Cu2BeSiTe4 [I-42m], p-type carriers by r²SCAN + SOC (remark: The undoped crystal's own electrons and holes change the coefficient by 10 μV/K or more up to 10¹⁸ per cm³ at 300 K, up to 10¹⁹ at 600 K and up to 10²⁰ at 900 K, and the second set's often at heavier doping and lower temperature too. Those values, of which some even have their sign reversed, hang on the gap, and on giving electrons and holes the same relaxation time. r2SCAN usually makes a gap too narrow. HSE06 gives these bands a gap of 0.64 eV) → thermopower at 600 K for a doping level of 1e+18 cm⁻³ -5 uV/K, thermopower at 600 K for a doping level of 1e+19 cm⁻³ 201 uV/K, thermopower at 600 K for a doping level of 1e+20 cm⁻³ 163 uV/K, thermopower at 600 K for a doping level of 1e+21 cm⁻³ 69 uV/K